Bi2TeO6 (Cmce) / DFT-HSE06 / unit cell volume: 482.0 Å³ / number of formula units Z: 4 / volume per atom: 13.39 Å³
Al5InSb6 (P3m1) / DFT-PBEsol / volume of the unit cell: 361.8 Å³ / number of formula units Z: 1
Cd3S2Te (Fdd2) / r²SCAN+rVV10 / cell volume V (Z = 16): 2676 Å³
Hf13Mo3N16 (P3m1) / DFT-r2SCAN / unit cell volume (32 atoms): 362.9 Å³ / volume per atom: 11.34 Å³
As2AuCuFe2 (P-4m2) / PET-OMat-S (machine-learned potential) / unit-cell volume (Z = 1): 91.29 Å³
Co3Mn (P4/mmm) / MEAM (force field) / unit cell volume: 44.76 Å³ / number of formula units Z: 1 / volume per atom: 11.19 Å³
Hf3O8Sn (Immm) / r²SCAN+rVV10 / volume of the conventional unit cell: 297.1 Å³ / number of formula units Z: 2
AlCaIr2Zr (I-4m2) / DFT-PBEsol / volume of the unit cell (Z = 2): 198.3 Å³ / volume per atom: 19.83 Å³
BaN2Zr (P4/nmm) / SCAN / unit cell volume (8 atoms): 145.7 Å³
TiSi2O6 (C222) / PET-OMat-S+D3(BJ) (machine-learned potential) / unit cell volume: 284.4 Å³ / number of formula units Z: 2
AgO3Ta (Pnma) / DFT-r2SCAN / cell volume V (20 atoms): 242.2 Å³ / volume per atom: 12.11 Å³
Ir3STe (R3) / PET-OMAD-S (machine-learned potential) / unit-cell volume (hexagonal axes, 15 atoms): 264.9 Å³
HI (C2/c) / r²SCAN+rVV10 / unit cell volume: 889.3 Å³ / number of atoms in the cell: 32
H6IrY (R-3m) / DFT (LDA) / unit cell volume (hexagonal axes, Z = 3): 187.7 Å³ / volume per atom: 7.822 Å³
C3F15Hf6N6NaO2 (P-6m2) / DFT-r2SCAN / unit cell volume (33 atoms): 532.0 Å³
Ag2CdSiTe4 (C2) / DFT-r2SCAN / unit cell volume (Z = 2): 505.3 Å³
Hg4SSe2Te (P4/mmm) / PET-OMat-S (machine-learned potential) / cell volume V: 202.4 Å³ / number of formula units Z: 1
NdN (Fm-3m) / r²SCAN+D3 / cell volume V (Z = 4): 135.8 Å³ / volume per atom: 16.97 Å³
Hg7PbSSe7 (P3m1) / DFT-PBEsol / conventional cell volume (Z = 1): 471.3 Å³
Y2SO6 (P212121) / DFT-r2SCAN / unit cell volume (36 atoms): 413.3 Å³
OsSi (Pm-3m) / DFT-r2SCAN / unit-cell volume (Z = 1): 25.30 Å³
Ge3U (C2/m) / DFT-r2SCAN / conventional cell volume: 160.8 Å³ / number of formula units Z: 2
FeNb2Pd (P4/mmm) / DFT-r2SCAN / conventional cell volume (4 atoms): 60.12 Å³ / volume per atom: 15.03 Å³
Hf2O8SiZr (Pm) / DFT-r2SCAN / conventional cell volume (12 atoms): 136.3 Å³
Cs2CuNbTe4 (Fddd) / r²SCAN+rVV10 / volume of the conventional unit cell (Z = 8): 2485 Å³ / volume per atom: 38.83 Å³
fcc Au / rSCAN / cell volume V (4 atoms): 70.97 Å³
Al4GaZn3 (R-3m) / r²SCAN+D3(BJ)+SOC / unit cell volume (hexagonal axes, 24 atoms): 365.4 Å³
MoO6Sn2 (P42/mnm) / MACE-MPA-0 (machine-learned potential) / unit cell volume (18 atoms): 224.8 Å³ / volume per atom: 12.49 Å³
BiSb3Se8 (P1) / PET-MAD-S 1.6+D3(BJ) (machine-learned potential) / conventional cell volume (Z = 1): 340.2 Å³ / volume per atom: 28.35 Å³
GeO4Zn2 (R-3) / DFT-r2SCAN / cell volume (hexagonal axes): 1673 Å³ / number of formula units Z: 18
AlGaMgS2Te2 (P1) / DFT-r2SCAN / cell volume (7 atoms): 191.9 Å³
IrO7Sr3Ti (I4mm) / DFT-r2SCAN / unit cell volume: 313.4 Å³ / number of formula units Z: 2